## Sn$_{2}$BiTe in R-3m
r²SCAN+rVV10 results
unit cell volume (hexagonal axes, Z = 3): 371.2 Å³
volume per atom: 30.93 Å³

## Al2In2PAsSb2 in Cm
DFT-PBEsol results
unit cell volume: 443.3 Å³
number of atoms in the cell: 16